Simulation summary

Q: What does LDA give for Ni₄CuIn in F4̄3m, no. 216?
A: The unit cell volume (Z = 4) is 283.0 Å³.

Task: estimate the r2SCAN result for Si₁₅O₈N₁₄ in Cmc2₁, no. 36.
Answer: unit cell volume 1788 Å³ and number of atoms in the cell 148